{"formula": "tetragonal Sc5IrPt2In2", "sg": "No. 127", "xc": "r2SCAN meta-GGA", "formation energy [eV per atom]": -0.9}
{"formula": "rhombohedral BaCoC2O6", "sg": "No. 166", "xc": "PBEsol+SOC", "theoretical band gap [eV]": 0.0}
{"formula": "triclinic Ti8Al2BiSb", "sg": "No. 2", "xc": "HISS", "theoretical band gap [eV]": 0.0}
{"formula": "orthorhombic Sc2AuZn", "sg": "No. 59", "xc": "r2SCAN meta-GGA", "states at Fermi level with spin-orbit coupling [per eV per atom]": 0.32}
{"formula": "triclinic Li2Pb9(P4O13)2(P2O7)2", "sg": "No. 2", "xc": "r2SCAN meta-GGA", "energy above hull [meV/atom]": 3, "cohesive energy [eV/atom]": 5.10, "density [g/cm³]": 5.58, "formation energy with spin-orbit coupling [eV/atom]": -2.143}
{"formula": "KPt2S3", "sg": "R-3m", "case": "holes", "xc": "r²SCAN with spin–orbit coupling", "remark": "The undoped crystal's own electrons and holes change the coefficient by 10 μV/K or more up to 10¹⁸ per cm³ at 900 K, and the second set's often at heavier doping and lower temperature too. Those values hang on the gap, and on giving electrons and holes the same relaxation time. r2SCAN usually makes a gap too narrow. HSE06 gives these bands a gap of 2.03 eV", "highest power factor over relaxation time (300 K) [×10¹⁰ W/(m K² s)]": 15, "highest power factor over relaxation time (600 K) [×10¹⁰ W/(m K² s)]": 17, "highest power factor over relaxation time (900 K) [×10¹⁰ W/(m K² s)]": 19}
{"formula": "Rb3Bi3SnS8", "sg": "R-3m", "xc": "r²SCAN+rVV10", "energy above hull [meV/atom]": 16, "cohesive energy [eV/atom]": 3.39, "density [g/cm³]": 4.74, "formation energy with spin-orbit coupling [eV/atom]": -0.771}
{"formula": "tetragonal FeTaMoO6", "sg": "No. 102", "xc": "r²SCAN+U and HSE06", "electronic permittivity": 5.93, "ionic permittivity": 50.1, "refractive index": 2.43, "birefringence": 0.019, "reflectance below the gap": 0.174, "electronic polarisability [Å³ per formula unit]": 15.2}
{"formula": "orthorhombic SrMnN2", "sg": "No. 61", "xc": "r2SCAN meta-GGA", "density [g/cm³]": 4.94, "energy above competing phases [meV/atom]": 129, "cohesive energy [eV/atom]": 4.36, "states at Fermi level [per eV per atom]": 0.13}
{"formula": "tetragonal ordered Ba0.2Sr0.8NbO3", "sg": "No. 123", "xc": "r2SCAN meta-GGA", "permittivity at 633 nm (ε1)": -1.5, "permittivity at 633 nm (ε2)": 0.31}
{"formula": "tetragonal SrZn2P2", "sg": "No. 139", "xc": "r2SCAN meta-GGA", "elastic constant (C11) [GPa]": 157, "elastic constant (C12) [GPa]": 15.0, "elastic constant (C13) [GPa]": 26.9, "elastic constant (C33) [GPa]": 119, "elastic constant (C44) [GPa]": 7.1, "elastic constant (C66) [GPa]": 20.0}
{"formula": "InGa2AlO6", "sg": "C2/c", "case": "at 300 K", "xc": "r2SCAN meta-GGA", "lattice thermal conductivity within one 100 nm grain (a) [W/(m K)]": 4.8, "lattice thermal conductivity within one 100 nm grain (b) [W/(m K)]": 6.3, "lattice thermal conductivity within one 100 nm grain (c) [W/(m K)]": 8.1}
{"formula": "triclinic Cr4OF11", "sg": "No. 1", "xc": "r²SCAN+U", "net magnetic moment [μB per atom]": 0.7}
{"formula": "orthorhombic CaSc2O4", "sg": "No. 63", "xc": "DFT (PBEsol)", "lowest optical phonon at the zone centre (negative if imaginary) [cm⁻¹]": 85.76, "mean electronic relative permittivity": 4.620, "mean lattice thermal conductivity at 300 K [W/(m K)]": 10.07, "mean lattice thermal conductivity at 300 K with a single isotope of each element [W/(m K)]": 10.12, "long-wavelength refractive index (mean over directions)": 2.149}
{"formula": "triclinic Mg2ScMoO6", "sg": "No. 1", "xc": "r²SCAN+U", "electron density of states mass [m_e]": 7.4, "effective density of conduction states at 300 K [per cm³]": 5e+20, "distance to the next conduction band of its spin [eV]": 0.08, "hole mass [m_e]": 8.7, "hole density of states mass [m_e]": 9.9, "effective density of valence states at 300 K [per cm³]": 7.9e+20}
{"formula": "NH4N5", "sg": "Pcca", "xc": "r²SCAN+rVV10", "elastic constant (C44) [GPa]": 4.0, "elastic constant (C55) [GPa]": 5.5, "elastic constant (C66) [GPa]": 11.2}
{"formula": "Na2Ba2UO2S4", "sg": "P-1", "case": "O vacancy", "xc": "DD-RSH-CAM", "remark": "further charges may be stable", "transition level above valence band (+2/0) [eV]": 0.60, "transition level below conduction band (+2/0) [eV]": 3.06}
{"formula": "orthorhombic CaY3Ag2", "sg": "No. 26", "xc": "r2SCAN meta-GGA", "resistivity times mean free path along worst axis [×10⁻¹⁶ Ω m²]": 54.7}
{"formula": "tetragonal CuGa3As2Te2", "sg": "No. 115", "xc": "HSE06 hybrid DFT", "theoretical band gap [eV]": 0.9}
{"formula": "Cu3N", "sg": "Pm-3m", "case": "+3% uniaxial strain along [111], other dimensions held", "xc": "HSE06 hybrid DFT", "mean distance to the nearest neighbour [Å]": 1.928, "shortest distance from N to its first shell of neighbours [Å]": 1.928, "longest distance from N to its first shell of neighbours [Å]": 1.928}
{"formula": "Zr2TiGa", "sg": "P4/mmm", "xc": "r2SCAN meta-GGA", "states at the Fermi level per eV per atom of its element (Zr 4d)": 0.52, "states at the Fermi level per eV per atom of its element (Ti 3d)": 0.29, "states at the Fermi level per eV per atom of its element (Ga 4s)": 0.009, "states at the Fermi level per eV per atom of its element (Ga 4p)": 0.24}
{"formula": "KTl2GaCl6", "sg": "P-3m1", "xc": "HSE06 hybrid DFT", "theoretical least direct gap [eV]": 4.86, "theoretical band gap with spin-orbit coupling [eV]": 4.50, "theoretical least direct gap with spin-orbit coupling [eV]": 4.85}
{"formula": "tetragonal ordered Hg0.5Zn0.5S", "sg": "No. 122", "case": "mobile electrons", "xc": "HSE06 with spin–orbit coupling", "Seebeck coefficient at 600 K (doping 1e+18 per cm³) [μV/K]": -340, "Seebeck coefficient at 600 K (doping 1e+19 per cm³) [μV/K]": -160, "Seebeck coefficient at 600 K (doping 1e+20 per cm³) [μV/K]": -50}
{"formula": "orthorhombic SrNi2Ti2O7", "sg": "No. 42", "xc": "r²SCAN+U", "bulk over shear modulus": 2.08, "longitudinal sound speed [km/s]": 6.73, "transverse sound speed [km/s]": 3.64, "mean sound speed [km/s]": 4.07, "Debye temperature [K]": 544, "minimum lattice thermal conductivity [W/(m K)]": 1.6}
{"formula": "Mg4GeS6", "sg": "Cc", "xc": "r2SCAN meta-GGA", "bulk modulus [GPa]": 39}
{"formula": "monoclinic Ra2NpO2(PO4)2", "sg": "No. 12", "xc": "r²SCAN+U", "energy above hull [meV/atom]": 0.0, "density [g/cm³]": 6.11}
{"formula": "Y7PtS5", "sg": "Cmcm", "xc": "r2SCAN meta-GGA", "bulk modulus [GPa]": 90}
{"formula": "a-Bi₂O₃-ZrO₂-Ta₂O₅ (molar ratio 44.7:37.4:17.9)", "xc": "r²SCAN+rVV10", "remark": "a learned potential made the glass; this method failed its lab check; its conductivities tend to be low", "Allen-Feldman thermal conductivity (600 K) [W/(m K)]": 0.693}
{"formula": "rhombohedral Ni2ZrSnO6", "sg": "No. 146", "case": "at 600 K", "xc": "r²SCAN+U", "lattice thermal conductivity within one 100 nm grain (a) [W/(m K)]": 4.1, "lattice thermal conductivity within one 100 nm grain (b) [W/(m K)]": 4.1, "lattice thermal conductivity within one 100 nm grain (c) [W/(m K)]": 4.3}
{"formula": "α-NdB3O6", "xc": "DFT (PBEsol)", "remark": "4f levels left out", "theoretical band gap [eV]": 5.5}
{"formula": "monoclinic Cs2KNa3I6", "sg": "No. 8", "xc": "r2SCAN meta-GGA", "density [g/cm³]": 3.672, "mean distance to the nearest neighbour [Å]": 3.384, "lattice constant a [Å]": 26.21, "lattice constant b [Å]": 4.875, "lattice constant c [Å]": 8.490, "β of the conventional cell [°]": 108.8}
{"formula": "SrAu3Ga5", "sg": "Cmcm", "xc": "r2SCAN meta-GGA", "reflectance (450 nm) [%]": 66, "reflectance (550 nm) [%]": 65, "reflectance (633 nm) [%]": 67, "reflectance (650 nm) [%]": 67}